Q: What does r2SCAN+rVV10 give for HgPSeS2 in P-1?
A: The effective mass of electrons is 0.48 m0.

Q: What does r²SCAN give for Rb2ZrMo3O12 in C2/c?
A: The effective mass of electrons is 2.10 m0.

Task: estimate the r2SCAN+rVV10 result for C15H17N3O3 in P-1.
Answer: effective mass of electrons 33.00 m0

Task: estimate the r²SCAN result for YAg3F6 in R-3c.
Answer: effective mass of electrons 0.71 m0